[r2SCAN meta-GGA] UNiAs2 (space group P4/nmm), interstitial H: binding energy for single-H insertion = -0.72 eV, excess volume of the cell with one added H atom over the pristine cell = 4.8 Å3, net spin moment change of the simulation cell after inserting one hydrogen atom = 0.20 μ_B